Computed values

r²SCAN predicts that Cs$_{3}$FH$_{4}$Mg (I4/mcm) has a volume of the unit cell of 842.8 Å³, a number of atoms in the cell of 36 and a volume per atom of 23.41 Å³. SG4 predicts that AsCuTe (Pmn2$_{1}$) has a volume of the unit cell (Z = 2) of 122.1 Å³ and a volume per atom of 20.35 Å³. r²SCAN predicts that Rh$_{2}$Ti$_{3}$ (P4/mmm) has a volume of the unit cell of 151.4 Å³ and a number of formula units Z of 2. PW91 predicts that GaVO4 (Cmmm) has a volume of the unit cell of 123.4 Å³ and a number of formula units Z of 2.